Task: estimate the r2SCAN+rVV10 result for CmHCl2 (R3m) (at 600 K).
Answer: κ-weighted median phonon group velocity for transport along the least conductive direction 1.2 km/s and median relaxation time of heat-carrying phonons along the lowest-κ direction 23 ps

Task: estimate the r²SCAN result for Ti2Ta2NbC5 (R3m) (remark: metallic, and in good metals electrons carry most of the heat).
Answer: K/G 1.40, longitudinal acoustic velocity 7.90 km/s, shear-wave speed cs 4.78 km/s, average elastic wave velocity vm 5.28 km/s, TD 712 K and κph,min 2.0 W/(m K)

Task: estimate the r²SCAN result for the (100) surface of NaMgAs (#129) (terminated by half a layer of NaMgAs, with NaMgAs beneath, from the bulk band edges).
Answer: surface EA 2.6 eV

Q: What does BLYP give for NaLiScSbS4 (#10)?
A: The average volume per atom is 22 A^3/atom.